Within r²SCAN, calcium peroxide [Pna2$_1$, no. 33] is found to have a high-frequency dielectric constant ε$_∞$ of 3.21, a phonon contribution to the static permittivity of 5.55, a refractive index (RI) of 1.79, a linear birefringence of 0.075, a sub-bandgap reflectance of 0.080 and an electronic polarizability volume of 3.77 Å³ per formula unit. When CaO2 (tetragonal, I4/mmm) is measured, the refractive index is 1.895 (at 589 nm).

Sr$_4$CoMn$_2$O$_9$ [P1, no. 1] was studied in HSE06, where its high-frequency dielectric constant ε$_∞$ equals 4.23, its refractive index (RI) equals 2.06, its linear birefringence equals 0.209, its sub-bandgap reflectance equals 0.119 and its electronic polarizability volume equals 25.6 Å³ per formula unit.

Within r2SCAN and r2SCAN+rVV10, CsNdS$_2$ [R-3m, no. 166] is found to have a high-frequency dielectric constant ε$_∞$ of 4.66, a phonon contribution to the static permittivity of 7.72, a refractive index (RI) of 2.16, a linear birefringence of 0.177, a sub-bandgap reflectance of 0.135 and an electronic polarizability volume of 16.2 Å³ per formula unit.

orthorhombic strontium plumbate was studied in r²SCAN, where its high-frequency dielectric constant ε$_∞$ equals 5.72, its phonon contribution to the static permittivity equals 15.6, its refractive index (RI) equals 2.39, its linear birefringence equals 0.031, its sub-bandgap reflectance equals 0.168 and its electronic polarizability volume equals 10.8 Å³ per formula unit.

VMoF$_6$ [Fm-3m, no. 225] was studied in HSE06, where its high-frequency dielectric constant ε$_∞$ equals 2.37, its refractive index (RI) equals 1.54, its linear birefringence equals 0.000, its sub-bandgap reflectance equals 0.045 and its electronic polarizability volume equals 9.51 Å³ per formula unit.

phosphorus [P2/m, no. 10] was studied in HSE06, where its high-frequency dielectric constant ε$_∞$ equals 10.8, its refractive index (RI) equals 3.28, its linear birefringence equals 0.844, its sub-bandgap reflectance equals 0.284 and its electronic polarizability volume equals 3.69 Å³ per formula unit. When P (black phosphorus, Cmce) is measured, the size of the birefringence is 0.245 (at 520 nm). When P (yellow, I-43m) is measured, the refractive index is 2.1442 (at 589 nm, 298 K).

Within HSE06, Sc(HCO2)3 [R-3c] is found to have a high-frequency dielectric constant ε$_∞$ of 2.59, a refractive index (RI) of 1.61, a linear birefringence of 0.254, a sub-bandgap reflectance of 0.054 and an electronic polarizability volume of 11.6 Å³ per formula unit.

PdInF$_6$ [P-1, no. 2] was studied in HSE06, where its high-frequency dielectric constant ε$_∞$ equals 2.77, its refractive index (RI) equals 1.66, its linear birefringence equals 0.058, its sub-bandgap reflectance equals 0.062 and its electronic polarizability volume equals 9.61 Å³ per formula unit.

La$_4$Al$_6$O$_{15}$ [C2/c, no. 15] was studied in r²SCAN, where its high-frequency dielectric constant ε$_∞$ equals 3.40, its phonon contribution to the static permittivity equals 12.7, its refractive index (RI) equals 1.84, its linear birefringence equals 0.018, its sub-bandgap reflectance equals 0.088 and its electronic polarizability volume equals 35.9 Å³ per formula unit.

Within r²SCAN, pyrochlore samarium dititanate (remark: has imaginary modes) is found to have a high-frequency dielectric constant ε$_∞$ of 5.50, a refractive index (RI) of 2.34, a linear birefringence of 0.000, a sub-bandgap reflectance of 0.162, an electronic polarizability volume of 19.2 Å³ per formula unit and an ω$_{LO}$,max of 703 cm^-1.

Within HSE06, SrAl$_2$TeO$_6$ [C2/c, no. 15] is found to have a high-frequency dielectric constant ε$_∞$ of 3.13, a refractive index (RI) of 1.77, a linear birefringence of 0.102, a sub-bandgap reflectance of 0.077 and an electronic polarizability volume of 13.8 Å³ per formula unit.

antimony oxysulfide [C2/m, no. 12] was studied in HSE06, where its high-frequency dielectric constant ε$_∞$ equals 7.99, its refractive index (RI) equals 2.83, its linear birefringence equals 0.582, its sub-bandgap reflectance equals 0.228 and its electronic polarizability volume equals 18.3 Å³ per formula unit. Experiment gives it a refractive index of 2.74 (kermesite, at 589 nm, middle principal value).